Task: estimate the WC result for Zn substituting for Al (site 2 of 4) in Hf3NbAl8 [Cm] (1 in 24).
Answer: N(E) within ~0.4 eV of EF 0.388 states/eV per atom

Task: estimate the r2SCAN result for hexagonal Y3PtAu2In3 [P-62m].
Answer: Fermi-level DOS projected onto Y 4d orbitals (per eV per Y atom) 0.60, Fermi-level DOS projected onto Pt 5d orbitals (per eV per Pt atom) 0.14, Fermi-level DOS projected onto Au 5d orbitals (per eV per Au atom) 0.057, Fermi-level DOS projected onto In 5s orbitals (per eV per In atom) 0.023 and Fermi-level DOS projected onto In 5p orbitals (per eV per In atom) 0.37

Q: What does a fit to the RPA's screening (on r2SCAN's bands) give for monoclinic SrMo2O4(AsO4)2 [P21/c]?
A: The screening parameter μ is 1.36 Å⁻¹.

Q: What does r2SCAN+U+rVV10 give for the (001) surface of Rb2CoCl4 [Pnma] (ending in Rb over 2 Cl, from the bulk band edges)?
A: The surface ionization energy is 6.15 eV.

Task: estimate the r2SCAN result for monoclinic CuScSnS3 [P21/m].
Answer: NN Cu–S separation 2.32 Å, NN Sc–S separation 2.53 Å and NN Sn–S separation 2.86 Å

Task: estimate the r2SCAN result for rhombohedral Ba3InRhO6 [R-3c].
Answer: single-axis rms displacement u_rms (Ba, 0 K) 0.035 Å, single-axis rms displacement u_rms (In, 0 K) 0.033 Å, single-axis rms displacement u_rms (Rh, 0 K) 0.030 Å and single-axis rms displacement u_rms (O, 0 K) 0.058 Å

Q: What does r2SCAN give for orthorhombic Sc3GaO6 [Cmc21] (calculated at 300 K)?
A: The percentage ratio of third-order to harmonic forces under classical thermal sampling is 15, the four-phonon scattering as a percentage of all scattering of heat-carrying phonons is 6 and the coherence contribution to lattice thermal conductivity in percent is 15.

Task: estimate the r2SCAN+rVV10 result for amorphous Sn44Al30Si14In12 oxide (remark: a learned potential made the glass; this method failed its lab check; its conductivities tend to be low).
Answer: Allen–Feldman (AF) thermal conductivity at T = 300 K 0.803 W/m·K and thermal diffusivity D at T = 300 K 0.336 mm²/s